Compound  Symmetry  Case  Theory  Remark  Result
monoclinic Zr3Cr2N5  C2/m  neutral missing zirconium atom (VZr) (site 1 of 2), calculated in a cell of 30 atoms  HSE06 hybrid DFT  -  density of states N(E) averaged over approximately EF ± 0.4 eV 0.151 states/eV per atom; spin polarization around the Fermi energy -36.04 %; total spin magnetic moment of the cell 13.03 μB; largest single-site spin moment (m_max) 2.546 μB
tetragonal Ba4PtPd2  I-42d  -  r²SCAN+SOC  -  density of states N(E) averaged over approximately EF ± 0.4 eV 0.549 states/eV per atom
rhombohedral Sn4Si3  R3m  biaxially strained by +2% in the (0001) plane  vdW-DF2  -  density of states N(E) averaged over approximately EF ± 0.4 eV 0.091 states/eV per atom
rhombohedral Ni2AuSn4  R-3m  -  DFT-LDA  -  density of states N(E) averaged over approximately EF ± 0.4 eV 0.386 states/eV per atom
rhombohedral La8Ge3Se5  R-3m  -  r²SCAN+SOC  -  density of states N(E) averaged over approximately EF ± 0.4 eV 0.287 states/eV per atom
Zr2PdAu3  P4mm  neutral Pd-on-Au antisite (next to 5 Au and 5 Zr), 24-atom cell  DFT (PBEsol)  -  density of states N(E) averaged over approximately EF ± 0.4 eV 0.425 states/eV per atom
hexagonal ScInTe2  P-6m2  superlattice with a 2 + 2 repeat  optPBE-vdW  -  density of states N(E) averaged over approximately EF ± 0.4 eV 0.350 states/eV per atom
orthorhombic La2AlSi  Pmc21  neutral missing lanthanum atom (VLa) (15-fold site), calculated in a cell of 32 atoms  HISS  -  density of states N(E) averaged over approximately EF ± 0.4 eV 0.651 states/eV per atom
tetragonal Zr2Fe2GeSb  I-42d  FM spin arrangement  r2SCAN meta-GGA  -  density of states N(E) averaged over approximately EF ± 0.4 eV 0.366 states/eV per atom; spin polarization around the Fermi energy -84.57 %; largest single-site spin moment (m_max) 1.912 μB
AlB2-type tantalum diboride  -  -  HISS+SOC  -  density of states N(E) averaged over approximately EF ± 0.4 eV 0.276 states/eV per atom
monoclinic ZrSnPtSe3Te3  Cm  biaxially strained by +1.6% in the (100) plane  r²SCAN+D3(BJ)  -  density of states N(E) averaged over approximately EF ± 0.4 eV 0.194 states/eV per atom; strain-induced change in total energy 4.626 meV per atom; average of the two in-plane principal stresses (tension taken as positive) 1.734 GPa
monoclinic ordered Al3Te3.5Se0.5  Pm  under 2 GPa  MS2  doubtful: the average over energy may be far from the value at the Fermi level itself, and can even change the other way  density of states N(E) averaged over approximately EF ± 0.4 eV 0.194 states/eV per atom
orthorhombic Ta2TiC3  Pmmm  carbon-site nitrogen (NC) (site 2 of 4), doped with 8.33% nitrogen  r²SCAN+SOC  -  density of states N(E) averaged over approximately EF ± 0.4 eV 0.292 states/eV per atom
tetragonal Ta3W2Cu  P4/mmm  -  r2SCAN meta-GGA  -  density of states N(E) averaged over approximately EF ± 0.4 eV 0.819 states/eV per atom
tetragonal ZrPd9Sb2  P4/mmm  -  r2SCAN meta-GGA  -  density of states N(E) averaged over approximately EF ± 0.4 eV 0.440 states/eV per atom
CrAl5  P6322  -  SCAN+rVV10  -  density of states N(E) averaged over approximately EF ± 0.4 eV 0.278 states/eV per atom
rhombohedral Mg4Rh2AuCu  R-3m  neutral missing rhodium atom (VRh), calculated in a cell of 32 atoms  optB88-vdW  -  density of states N(E) averaged over approximately EF ± 0.4 eV 0.402 states/eV per atom
monoclinic MoPt3Se8  C2/m  -  DFT-LDA  -  density of states N(E) averaged over approximately EF ± 0.4 eV 0.404 states/eV per atom
monoclinic Cu2SnSiP4  C2  -  N12  doubtful: the average over energy may be far from the value at the Fermi level itself, and can even change the other way  density of states N(E) averaged over approximately EF ± 0.4 eV 0.456 states/eV per atom
Cu4Al  P213  Hg substituting for Al, 1 in 8  r²SCAN+SOC  -  density of states N(E) averaged over approximately EF ± 0.4 eV 0.292 states/eV per atom
monoclinic Sn6S5  C2/m  -  MVS  -  density of states N(E) averaged over approximately EF ± 0.4 eV 0.258 states/eV per atom
tetragonal BaNi4Au8  I4/mmm  neutral boron interstitial (B_{i}), calculated in a cell of 26 atoms  r2SCAN meta-GGA  -  density of states N(E) averaged over approximately EF ± 0.4 eV 0.662 states/eV per atom
tetragonal NiPdSi2  P4mm  -  r2SCAN meta-GGA  -  density of states N(E) averaged over approximately EF ± 0.4 eV 0.278 states/eV per atom; excess enthalpy over a mechanical mixture of Pmmn NiSi and Pmmn PdSi 50.59 meV per atom
hexagonal VSe2 (vanadium diselenide)  P-6m2  -  rVV10  -  density of states N(E) averaged over approximately EF ± 0.4 eV 0.446 states/eV per atom; spin polarization around the Fermi energy -36.98 %; largest single-site spin moment (m_max) 0.934 μB